Task: estimate the DFT-r2SCAN result for Ag5Au6Bi [Immm].
Answer: ρλ product along the least favorable axis 16.2 ×10⁻¹⁶ Ω m²

Q: What does DFT-PBEsol give for V2CrFe [Fm-3m]?
A: The lowest zone-center optical phonon frequency (negative if imaginary) is 251.6 1/cm.

Q: What does DFT-HSE06 give for RbNaLi2S2 [P4mm]?
A: The calculated direct gap Eg,dir is 3.374 eV.

Q: What does DFT-r2SCAN give for Ir6Pb2Bi3S2 [R-3m]?
A: The mass per unit volume is 13.89 g/cc, the crystal binding energy relative to isolated atoms is 4.61 eV/atom and the total density of states (TDOS) at EF is 0.347 per eV per atom.

Q: What does DFT-r2SCAN give for SiPN3 [P21] (remark: signs depend on the cell's orientation)?
A: The e34 component of the piezoelectric stress tensor is -0.32 C/m² and the e36 component of the piezoelectric stress tensor is -0.11 C/m².

Q: What does DFT-r2SCAN give for NaAsTeO5 [P-1]?
A: The Bader partial charge averaged over Na sites is 0.90 e, the Bader partial charge averaged over As sites is 2.80 e, the Bader partial charge averaged over Te sites is 2.48 e and the Bader partial charge averaged over O sites is -1.24 e.

Task: estimate the HSE12 result for Al4P2AsSb [Amm2] (biaxial ε∥ = -0.75%, (001) plane).
Answer: calculated VBM–CBM gap 1.17 eV

Q: What does r2SCAN+D3(BJ) give for a neutral arsenic-on-phosphorus antisite defect (site 2 of 3) in InGa6P3As4 [R3m] (simulation box of 42 atoms)?
A: The calculated largest gap near EF is 0.999 eV and the calculated energy gap between occupied and unoccupied states is 0.999 eV.

Task: estimate the DFT-r2SCAN result for L21 CuAuZn2(111) (Cu-terminated, with Zn beneath).
Answer: electron work function 4.38 eV

Q: What does optPBE-vdW give for BaSrCa2Ag2 [C2/m] (superlattice with 2/2 periodicity) (remark: doubtful: it includes the strain energy of another functional's geometry)?
A: The heat of formation is -0.22 eV/atom.

Q: What does DFT-r2SCAN give for ScMo4 [I4/m]?
A: The absorptive part of the interband relative permittivity at 0.5 eV is 89, the absorptive part of the interband relative permittivity at 0.75 eV is 57, the absorptive part of the interband relative permittivity at 1 eV is 41, the absorptive part of the interband relative permittivity at 1.25 eV is 39, the absorptive part of the interband relative permittivity at 1.5 eV is 42 and the absorptive part of the interband relative permittivity at 2 eV is 30.

Task: estimate the DFT-r2SCAN result for PtCuAuZn [Pmmm].
Answer: absorptive part of the interband relative permittivity at 0.5 eV 20, absorptive part of the interband relative permittivity at 0.75 eV 24, absorptive part of the interband relative permittivity at 1 eV 33, absorptive part of the interband relative permittivity at 1.25 eV 34, absorptive part of the interband relative permittivity at 1.5 eV 29 and absorptive part of the interband relative permittivity at 2 eV 18